HSE06 predicts that BeCs₄Sb₂ (No. 166) has a calculated energy band gap of 1.6 eV. optB88-vdW gives Ta₂W₅ (No. 166) a calculated energy band gap of 0.0 eV. HSE06 predicts that AlO₄P (No. 4) has a calculated energy band gap of 7.4 eV. As measured, AlO4P (phase not stated) has an optical gap of 8.1 eV. r²SCAN predicts that BiGeTa₅W₁₇ (No. 107) has a calculated energy band gap of 0.0 eV. AM05 predicts that MoPdVW (No. 129) has a calculated energy band gap of 0.0 eV. r²SCAN gives B₂EuO₆Zr (No. 148) a calculated energy band gap of 0.7 eV. HSEsol predicts that CdS₂Sn₄Te₃ (No. 139) has a calculated energy band gap of 0.0 eV. HSE06 gives TaNb2WS8 (P-6m2) a calculated energy band gap of 0.0 eV. HSE06 gives CdIn₄P₄S (No. 160) a calculated energy band gap of 1.3 eV. SCAN+rVV10 gives Al₂InN₃ (No. 44) (biaxial ε∥ = +3.6%, (001) plane) a calculated energy band gap of 2.2 eV. HSE06 gives ClI₂Sc (No. 12) a calculated energy band gap of 3.1 eV. r²SCAN+rVV10 predicts that Br₆IrK₂Na (No. 148) has a calculated energy band gap of 1.9 eV. r²SCAN predicts that AgCe₂NP₂ (No. 12) has a calculated energy band gap of 0.0 eV. DD-RSH-CAM predicts that Al₂S₃ (No. 12) has a calculated energy band gap of 4.1 eV. As measured, Al2S3 (wurtzite) has a band gap of 4.1 eV (298 K). HISS predicts that PbS2 (Pnnm) has a calculated energy band gap of 1.3 eV. vdW-DF3-opt2 predicts that In2Al3P5 (I-4m2) (at 2 GPa) has a calculated energy band gap of 1.3 eV.